Computed values

We ran r2SCAN on orthorhombic perovskite sodium magnesium trifluoride and found that its cell volume (20 atoms) is 222.4 Å³.

When MnTcO3 in Pnma is calculated with r2SCAN+U, the unit cell volume is 214.8 Å³ and the number of formula units Z is 4.

When BaLaC in P4/nmm is calculated with MACE-MPA-0 (machine-learned potential), the unit cell volume (Z = 2) is 191.9 Å³.

When Cu2GaTe3 in Imm2 is calculated with r2SCAN+rVV10, the unit cell volume (Z = 2) is 312.4 Å³ and the volume per atom is 26.03 Å³.

We ran HSE12+SOC on Sc5PdSi4 in P4/mmm and found that its unit-cell volume (Z = 1) is 179.6 Å³.

When InNbS2 in P-6m2 is calculated with r2SCAN, the cell volume (4 atoms) is 83.36 Å³.

We ran RPBE on cubic europium difluoride and found that its unit cell volume is 215.6 Å³, its number of atoms in the cell is 12 and its volume per atom is 17.97 Å³.

When Cs3Sb in P63/mmc is calculated with CHGNet 0.3.0 (machine-learned potential), the unit cell volume is 451.8 Å³ and the number of formula units Z is 2.

When RbTaN2 in R-3m is calculated with rSCAN, the conventional cell volume (hexagonal axes, 12 atoms) is 174.8 Å³ and the volume per atom is 14.57 Å³.

We ran r2SCAN on Zn3PtO5 in P-1 and found that its unit cell volume (18 atoms) is 226.4 Å³.

We ran MACE-MPA-0 (machine-learned potential) on HfTiZr2O2 in Pm and found that its cell volume V is 90.08 Å³ and its number of formula units Z is 1.

When Co2AlO4 in Imma is calculated with r2SCAN (remark: not the ground state), the unit cell volume (Z = 4) is 271.2 Å³.

We ran r2SCAN on AgZrF6 in P-1 and found that its unit cell volume is 123.4 Å³ and its number of formula units Z is 1.

We ran PBEsol on Bi2FeAlO6 in R3 and found that its conventional cell volume (hexagonal axes, 30 atoms) is 354.2 Å³ and its volume per atom is 11.81 Å³.

We ran r2SCAN+rVV10 on Mg4(BN2)(CN2)2F in P2_1/m and found that its unit cell volume (Z = 2) is 330.7 Å³ and its volume per atom is 11.81 Å³.

We ran r2SCAN on Ag2TaNbO6 in R3 and found that its unit-cell volume (hexagonal axes) is 365.5 Å³ and its number of formula units Z is 3.